DFT (r2SCAN) predicts that the V(In)⁰ defect in YPt₄In₄ (space group No. 194) (site 4f at 1/3 2/3 0.54, In-rich) has a unrelaxed formation energy of 2.50 eV and a change of net moment of 0.0 μB.
DFT (r2SCAN) predicts that the V(Mg)⁰ defect in Y₅Mg₈Cu₅ (space group No. 51) (site 2f at 0.25 0.5 0.54, Mg-rich) (remark: ends as Cu on Mg's site beside a vacancy of Cu) has a unrelaxed formation energy of 1.69 eV and a change of net moment of 0.0 μB.
DFT (r2SCAN) predicts that the V(Sn)⁰ defect in white tin (elemental tin) (Sn-rich) has a unrelaxed formation energy of 0.81 eV.
DFT (r2SCAN) gives a neutral Ti vacancy in Ti8ON7 (space group Fm-3m) (site 24e at 0.26 0 0, Ti-rich) a unrelaxed formation energy of 3.27 eV and a change of net moment of 0.0 μB.
r2SCAN+rVV10 gives the V(Sb)⁰ defect in indium monoantimonide (Sb-rich) a unrelaxed formation energy of 3.14 eV.
r2SCAN+rVV10 predicts that the V(In)⁰ defect in ordered In₀.₅Al₀.₅Sb (space group No. 122) (In-rich) has a unrelaxed formation energy of 3.44 eV.
DFT (r2SCAN) gives a neutral O vacancy in CaNb2O6 (space group Pbcn) (site 8d at 0.09 0.1 0.6, O-rich) a unrelaxed formation energy of 6.73 eV and a change of net moment of 0.0 μB.
DFT (r2SCAN) predicts that a neutral Nb vacancy in Ti5NbC6 (space group C2/m) (Nb-rich) has a unrelaxed formation energy of 9.00 eV and a change of net moment of 0.0 μB.
DFT (r2SCAN) gives the V(N)⁰ defect in indium trinitrate (space group No. 9) (site 4a at 0.43 0.44 0.7, N-rich) a unrelaxed formation energy of 7.22 eV and a change of net moment of 1 μB.
DFT (r2SCAN) gives the V(P)⁰ defect in chalcopyrite-type zinc silicon diphosphide (P-rich) a unrelaxed formation energy of 3.73 eV and a change of net moment of 1 μB.
DFT (r2SCAN) predicts that the V(Ni)⁰ defect in TaNiAs (space group No. 62) (Ni-rich) has a unrelaxed formation energy of 0.41 eV and a change of net moment of 0.0 μB.
r2SCAN+rVV10 predicts that the V(Sr)⁰ defect in Sr₃AlAs₃ (space group No. 64) (site 8f at 0 0.17 0.15, Sr-rich) has a unrelaxed formation energy of 5.27 eV and a change of net moment of 0.0 μB.
DFT (r2SCAN) gives the V(Ca)⁰ defect in Ca₆HfO₈ (space group No. 225) (Ca-rich) a unrelaxed formation energy of 10.44 eV and a change of net moment of 2 μB.
DFT (r2SCAN) predicts that a neutral Hf vacancy in Hf6NiSb2 (space group P-62m) (site 3f at 0.4 0 0, Hf-rich) has a unrelaxed formation energy of 2.87 eV and a change of net moment of 0.0 μB.
DFT (r2SCAN) gives the V(Sr)⁰ defect in brownmillerite Sr₂ScGaO₅ (Sr-rich) a unrelaxed formation energy of 10.12 eV and a change of net moment of 0.0 μB.
DFT (r2SCAN) predicts that the V(Al)⁰ defect in NdNiAl₄ (space group No. 63) (site 4a at 0 0 0, Al-rich) has a unrelaxed formation energy of 1.56 eV and a change of net moment without 4f moments of 0.0 μB.